Simulation summary

Calculations on TaIrCoAl in R3m, no. 160 ((110) plane strained biaxially by -2%) with DFT (r2SCAN) yield a mean atomic volume of 14.0 Å³ per atom.
Calculations on VNbMoP3 in R3 with OFR2 yield a mean atomic volume of 14.5 Å³ per atom.
With SevenNet-0 (machine-learned potential), we obtain for LiNaHgF₆ in P312, no. 149 (remark: doubtful: it relaxed to a cell whose proportions differ from the given one's by over 8%) a mean atomic volume of 13.3 Å³ per atom.
With DFT (r2SCAN), we obtain for Sc3AlO in Pm-3m a mean atomic volume of 16.7 Å³ per atom.
Calculations on Cs₄P₃ in Cmcm, no. 63 with r2SCAN+rVV10 yield a mean atomic volume of 36.5 Å³ per atom.
With DFT (r2SCAN), we obtain for In₂Al₂P₃As in R3m, no. 160 ((0001) plane strained biaxially by +3%) a mean atomic volume of 24.7 Å³ per atom.
With DFT (PBEsol), we obtain for Hf₂ZrTiSi₄ in Pm, no. 6 (uniaxially strained by -1.5% along [100]) a mean atomic volume of 16.2 Å³ per atom.
Calculations on Ge₂Bi₂S₂Te₃ in R3m, no. 160 ((0001) plane strained biaxially by +0.8%) with rev-vdW-DF2 yield a mean atomic volume of 28.8 Å³ per atom.
With DFT (r2SCAN), we obtain for Y₂Fe₂Ni₁₅ in R3̄m, no. 166 a mean atomic volume of 12.4 Å³ per atom.
Calculations on a random alloy of Sc0.5V0.5Ni2Sn in Fm-3m with DFT (r2SCAN) yield a mean atomic volume of 14.3 Å³ per atom.
Calculations on MgCd2Sc6In3 in C2/m with MACE-MPA-0 (machine-learned potential) yield a mean atomic volume of 22.6 Å³ per atom.
Calculations on CeSi₂ in I4₁/amd, no. 141 with DFT-LDA yield a mean atomic volume of 18.8 Å³ per atom.